Computed values

1. strontium calcium oxide SrCa₅O₆ (C2/m, No. 12): MACE-MPA-0 (machine-learned potential) unit cell volume (Z = 2) 352.6 Å³